With r²SCAN, we obtain for Ti₂CoNiIr₂Ga₂ (P4̄m2) a volume dependence of the magnetic moment, ∂ln m/∂ln V of 1.01 and a bulk modulus of 211 GPa.